First-principles data

Crystal & Symmetry & Method & Result \\
\hline
rhombohedral CsAcSe$_2$ & #166 & PET-OMat-S (machine-learned potential) & cell volume V (hexagonal axes, 12 atoms) 472.7 Å³ \\
tetragonal Al$_2$CS & #122 & OFR2 & cell volume 243.0 Å³; number of formula units Z 4 \\